DFT results

r2SCAN with HSE06 band edges run on BaSiN2 (Cmce), N self-interstitial finished: E_ZPL (electron capture, initial charge 0) = 2.30 eV, Franck–Condon shift for electron capture at charge 0 = 0.70 eV, average phonon energy for electron capture in charge state 0 = 80 meV, S (Huang–Rhys, lower bound) for e⁻ capture at q = 0 = 8.7, classical electron capture barrier for charge state 0 = 0.92 eV, PL band maximum ħω_max for radiative capture of a CBM electron in charge state 0 = 1.60 eV